DFT results

As3Mg2PPt10 in C2, #5 was studied in r²SCAN, where its cell volume equals 532.7 Å³ and its number of formula units Z equals 2.